{"formula": "rhombohedral Sc₄RhPd₂Zn", "sg": "R3̄m, #166", "xc": "r2SCAN meta-GGA", "interband ε2 (3 eV)": 6.9, "interband ε2 (5 eV)": 11}
{"formula": "rhombohedral Pt₃Se₂", "sg": "R32, #155", "xc": "r2SCAN meta-GGA", "interband ε2 (0.5 eV)": 19, "interband ε2 (0.75 eV)": 39, "interband ε2 (1 eV)": 58, "interband ε2 (1.25 eV)": 41, "interband ε2 (1.5 eV)": 35, "interband ε2 (2 eV)": 20}
{"formula": "tetragonal HfPd₄Au₃", "sg": "P4/mmm, #123", "xc": "r2SCAN meta-GGA", "interband ε2 (3 eV)": 12, "interband ε2 (5 eV)": 6.6}
{"formula": "trigonal Sr₃La₂Pt₄Zn₂", "sg": "P3̄m1, #164", "xc": "r²SCAN+rVV10", "interband ε2 (3 eV)": 5.2, "interband ε2 (5 eV)": 6.3}
{"formula": "monoclinic Sr₂Pd₆CuGe", "sg": "C2/m, #12", "xc": "r2SCAN meta-GGA", "interband ε2 (0.5 eV)": 33, "interband ε2 (0.75 eV)": 19, "interband ε2 (1 eV)": 18, "interband ε2 (1.25 eV)": 19, "interband ε2 (1.5 eV)": 20, "interband ε2 (2 eV)": 20}
{"formula": "hexagonal Ti₃CoAl₃Si₂", "sg": "P6̄2m, #189", "xc": "r2SCAN meta-GGA", "interband ε2 (0.5 eV)": 31, "interband ε2 (0.75 eV)": 28, "interband ε2 (1 eV)": 35, "interband ε2 (1.25 eV)": 35, "interband ε2 (1.5 eV)": 26, "interband ε2 (2 eV)": 21}
{"formula": "hexagonal SrNb₃Se₆", "sg": "P6₃/mcm, #193", "xc": "r²SCAN+rVV10", "interband ε2 (3 eV)": 8.8, "interband ε2 (5 eV)": 10}
{"formula": "cubic VMnCoRu", "sg": "F4̄3m, #216", "xc": "r2SCAN meta-GGA", "interband ε2 (3 eV)": 24, "interband ε2 (5 eV)": 8.7}
{"formula": "tetragonal Hf₄CuZn", "sg": "P4/mmm, #123", "xc": "r2SCAN meta-GGA", "interband ε2 (0.5 eV)": 48, "interband ε2 (0.75 eV)": 33, "interband ε2 (1 eV)": 34, "interband ε2 (1.25 eV)": 29, "interband ε2 (1.5 eV)": 24, "interband ε2 (2 eV)": 19}
{"formula": "cubic ZrRu₃B", "sg": "Pm3̄m, #221", "xc": "r2SCAN meta-GGA", "interband ε2 (0.5 eV)": 37, "interband ε2 (0.75 eV)": 27, "interband ε2 (1 eV)": 16, "interband ε2 (1.25 eV)": 12, "interband ε2 (1.5 eV)": 9.0, "interband ε2 (2 eV)": 13}
{"formula": "orthorhombic Pd₆Au₅Bi", "sg": "Immm, #71", "xc": "r2SCAN meta-GGA", "interband ε2 (0.5 eV)": 85, "interband ε2 (0.75 eV)": 53, "interband ε2 (1 eV)": 41, "interband ε2 (1.25 eV)": 32, "interband ε2 (1.5 eV)": 28, "interband ε2 (2 eV)": 18}
{"formula": "hexagonal YNiAl", "sg": "P6̄2m, #189", "xc": "r2SCAN meta-GGA", "interband ε2 (0.5 eV)": 48, "interband ε2 (0.75 eV)": 37, "interband ε2 (1 eV)": 29, "interband ε2 (1.25 eV)": 22, "interband ε2 (1.5 eV)": 15, "interband ε2 (2 eV)": 21}